{"compound": "tetragonal BeGa2Se4", "space_group": "I-4", "system": "temperature: 300", "method": "Boltzmann equation in PET-MAD, on a structure that the potential relaxed and DFT didn't", "coherence fraction κ_C/κ_L at room temperature (MLIP, BTE) [%]": 0.42, "MLIP-BTE ratio of four-phonon to total scattering for heat-conducting modes at room temperature [%]": 4.4, "Λ_50 at room temperature (phonon BTE, MLIP) [nm]": 109.4, "κ_L along a at room temperature (MLIP, BTE) [W/(m·K)]": 10.81, "MLIP-based phonon thermal conductivity in the b direction at room temperature from Boltzmann transport theory [W/(m·K)]": 10.81, "lattice thermal conductivity along the c axis at room temperature (BTE, MLIP) [W/(m·K)]": 12.41}
{"compound": "monoclinic Sr2LaBiSc2Hf2O12", "space_group": "Cc", "system": "temperature: 300", "method": "Boltzmann equation in PET-MAD, on a structure that the potential relaxed and DFT didn't", "coherence fraction κ_C/κ_L at room temperature (MLIP, BTE) [%]": 57.78, "MLIP-BTE ratio of four-phonon to total scattering for heat-conducting modes at room temperature [%]": 14.2, "Λ_50 at room temperature (phonon BTE, MLIP) [nm]": 8.6, "κ_L along a at room temperature (MLIP, BTE) [W/(m·K)]": 1.25, "MLIP-based phonon thermal conductivity in the b direction at room temperature from Boltzmann transport theory [W/(m·K)]": 1.12, "lattice thermal conductivity along the c axis at room temperature (BTE, MLIP) [W/(m·K)]": 1.30}